DFT results

tetragonal hafnium telluride HfTe in #129; r2SCAN+rVV10; exfoliation energy: 32.0 meV/Å²; exfoliation energy: 110 meV/atom; layer states at Fermi level: 0.86 per eV per atom; layer work function: 3.48 eV; layer thickness between outermost nuclei: 4.42 Å
hexagonal BiSbSe<sub>2</sub>S in #187, orbitals: Bi S Sb Se; r2SCAN+D4; exfoliation energy: 15.7 meV/Å²; share of Bi s at the top of a free layer's filled states: 5 %; share of Bi p at the top of a free layer's filled states: 0.00 %; share of S s at the top of a free layer's filled states: 0.00 %; share of S p at the top of a free layer's filled states: 25 %; share of Sb s at the top of a free layer's filled states: 12 %